[GGA-PBEsol] Sc4FeCu3 [Pmmm, #47]: electronic DOS in a window of about ±0.4 eV centered on the Fermi energy = 0.781 states/eV per atom
[r²SCAN] TiRh4ZnCdAl [P4/mmm], 1 + 1 superlattice: electronic DOS in a window of about ±0.4 eV centered on the Fermi energy = 0.253 states/eV per atom